First-principles data

PET-OMAD-S (machine-learned potential) run on Mo6Ag (Fmmm) finished: unit-cell volume = 433.9 Å³, number of formula units Z = 4
MACE-MPA-0 (machine-learned potential) run on Zr3HfO8 (Pmm2) finished: unit cell volume = 139.8 Å³, number of formula units Z = 1
DFT (PBEsol) run on GeBiSbTe4 (C2/m) finished: unit cell volume = 829.0 Å³, number of atoms in the cell = 28
r2SCAN+rVV10 run on Li2AuAlP2 (Ibam) finished: volume of the conventional unit cell = 398.9 Å³, number of atoms in the cell = 24
DFT (r2SCAN) run on Pt3Cu2 (P4/m) finished: cell volume V (Z = 2) = 139.1 Å³
GAM run on CrFe2ScN (P4/mmm) finished: unit-cell volume = 63.08 Å³, number of atoms in the cell = 5
DFT (r2SCAN) run on Cs3Rb2IrO6 (C2/m) finished: cell volume (24 atoms) = 493.0 Å³, volume per atom = 20.54 Å³
SevenNet-l3i5 (machine-learned potential) run on Ti3Mn3Sn2 (P-6m2) finished: unit cell volume (Z = 1) = 128.5 Å³